Computed values

| compound | symmetry | method | result |
|---|---|---|---|
| ScTi3Pd12 | P4/mmm | r2SCAN meta-GGA | interband ε2 at 3 eV 32; interband ε2 at 5 eV 6.6 |
| CaBe2Ge2-type YIr2Si2 | - | r2SCAN meta-GGA | interband ε2 at 0.5 eV 44; interband ε2 at 0.75 eV 31; interband ε2 at 1 eV 39; interband ε2 at 1.25 eV 28; interband ε2 at 1.5 eV 17; interband ε2 at 2 eV 16 |
| MnRuRhSb | F-43m | r2SCAN meta-GGA | interband ε2 at 0.5 eV 15; interband ε2 at 0.75 eV 19; interband ε2 at 1 eV 14; interband ε2 at 1.25 eV 15; interband ε2 at 1.5 eV 16; interband ε2 at 2 eV 16 |
| Sc4MgZnAl2 | R-3m | r2SCAN meta-GGA | interband ε2 at 3 eV 11; interband ε2 at 5 eV 7.4 |
| Ta2C | P-31m | r2SCAN meta-GGA | interband ε2 at 3 eV 16; interband ε2 at 5 eV 11 |
| Pd8AsS2 | C2/m | r2SCAN meta-GGA | interband ε2 at 0.5 eV 60; interband ε2 at 0.75 eV 38; interband ε2 at 1 eV 35; interband ε2 at 1.25 eV 31; interband ε2 at 1.5 eV 24; interband ε2 at 2 eV 15 |
| TaW5Mo2 | Pbam | r2SCAN meta-GGA | interband ε2 at 0.5 eV 28; interband ε2 at 0.75 eV 23; interband ε2 at 1 eV 26; interband ε2 at 1.25 eV 31; interband ε2 at 1.5 eV 32; interband ε2 at 2 eV 22 |
| YGa2Al | P4/mmm | r2SCAN meta-GGA | interband ε2 at 3 eV 14; interband ε2 at 5 eV 6.8 |